DFT results

## Ni3CuGe (space group Cmcm)
r2SCAN results
energy above hull: 73 meV/atom
cohesive energy: 4.47 eV/atom
states at Fermi level: 0.50 per eV per atom
unenhanced Sommerfeld coefficient: 5.90 mJ/(mol K²)
density: 9.30 g/cm³